DFT results

Within r2SCAN, CuRbS₄Y₂ (Cmcm) is found to have a m_h* along a of 0.49 m_e, a hole effective mass along [001] of 1.7 m_e and a hole effective mass along [010] of 5.8 m_e.

A missing sulfur atom (V_S) in AsCoS (Pmn2₁) (in the growth environment that most promotes this defect) was studied in r2SCAN with HSE06 band edges, where its defect formation energy E^f for a mid-gap Fermi level equals 2.11 eV.

Al₂In₂NSb₃ (P3m1) was studied in r2SCAN, where its wavenumber of the lowest-lying optical phonon at the Brillouin zone centre (negative if imaginary) equals 31.13 cm⁻¹.

HfSiTe (P4/nmm) was studied in r2SCAN+rVV10, where its shear elastic modulus equals 43.3 GPa, its Young modulus equals 102 GPa, its Poisson's ratio (μ) equals 0.18, its crystal density equals 8.35 g cm⁻³, its bulk modulus −V(∂P/∂V) equals 39.8 GPa and its universal elastic anisotropy index equals 2.8. Experimentally, it has a density of 8.47 g/cm³ (calculated from lattice parameters).

Within r2SCAN, AlFe₃Y₂ (P6₃/mmc) is found to have a mean atomic volume of 18 Å^3/atom.

LiRbS₂Zn (C2/c) was studied in PBEsol, where its mean electronic dielectric constant ε_∞ equals 4.457 and its direction-averaged n(0) equals 2.111.

AlCd₂Mg (Cmcm) was studied in SG4 (remark: doubtful: the k-mesh, or the interpolation on it, may be too coarse), where its density of states N(E) averaged over approximately E_F ± 0.4 eV equals 0.343 states/eV per atom.

Al₃Ru₄W (I4/mmm) was studied in r2SCAN, where its electronic DOS at the Fermi energy equals 0.26 per eV per atom.